Ti6NbZn5 in #65 by r2SCAN -> zz component of the Nb electric-field-gradient tensor in its principal axis system 0.84 ×10²¹ V/m², asymmetry parameter η of the Nb EFG tensor 0.99, magnitude of CQ(Nb) 6.53 MHz, maximum niobium nuclear quadrupole resonance (NQR) frequency 0.998 MHz